crystal & space group & method & result \\
\hline
NaBa3RuO6 & R-3c, rhombohedral & DFT (r2SCAN) & magnitude of CQ(Ba) 76.5 MHz; highest Ba NQR frequency 41.4 MHz; zz component of the Ru electric-field-gradient tensor in its principal axis system -0.46 ×10²¹ V/m²; (Vxx − Vyy)/Vzz at the Ru site 0.00; magnitude of CQ(Ru) 5.16 MHz; highest Ru NQR frequency 1.55 MHz \\
MgMn2Se3 & Immm, orthorhombic & DFT (r2SCAN) & magnitude of CQ(Mn) 0.192 MHz; highest Mn NQR frequency 0.058 MHz \\
TiCu4Zn3 & P4/mmm, tetragonal & DFT (r2SCAN) & magnitude of CQ(Cu) 2.31 MHz; highest Cu NQR frequency 1.18 MHz \\
KIn2TiBr6 & P-1 & r2SCAN+U+rVV10 & magnitude of CQ(In) 52.2 MHz; highest In NQR frequency 8.62 MHz; zz component of the Ti electric-field-gradient tensor in its principal axis system 7.44 ×10²¹ V/m²; (Vxx − Vyy)/Vzz at the Ti site 0.11; magnitude of CQ(Ti) 44.4 MHz; highest Ti NQR frequency 9.51 MHz \\
Cs2NdInCl6 & P2_1/c, monoclinic & r2SCAN+rVV10 & magnitude of CQ(In) 24.1 MHz; highest In NQR frequency 3.97 MHz \\
RbVOF3 & Pbam, orthorhombic & r2SCAN+U & magnitude of CQ(V) 5.36 MHz; highest V NQR frequency 1.13 MHz; zz component of the O electric-field-gradient tensor in its principal axis system -2.33 ×10²¹ V/m²; (Vxx − Vyy)/Vzz at the O site 0.56; magnitude of CQ(O) 1.44 MHz; highest O NQR frequency 0.410 MHz \\
BiMgIn2O6 & R3, rhombohedral & DFT (r2SCAN) & magnitude of CQ(Mg) 2.18 MHz; highest Mg NQR frequency 0.655 MHz \\
Y8CP3S3 & R-3m, rhombohedral & DFT (r2SCAN) & magnitude of CQ(S) 1.41 MHz; highest S NQR frequency 0.729 MHz \\
BaPo(BO3)2 & R-3 & DFT (r2SCAN) & magnitude of CQ(O) 4.26 MHz; highest O NQR frequency 1.14 MHz \\
Ca2RuP4 & P21/c & DFT (r2SCAN) & magnitude of CQ(Ru) 136 MHz; highest Ru NQR frequency 40.5 MHz \\
TiBr2F & Immm & r2SCAN+U+rVV10 & magnitude of CQ(Br) 106 MHz; highest Br NQR frequency 53.7 MHz; zz component of the F electric-field-gradient tensor in its principal axis system 8.37 ×10²¹ V/m²; (Vxx − Vyy)/Vzz at the F site 0.03 \\
BaGa3 & P63/mmc & DFT (r2SCAN) & magnitude of CQ(Ga) 4.87 MHz; highest Ga NQR frequency 2.74 MHz \\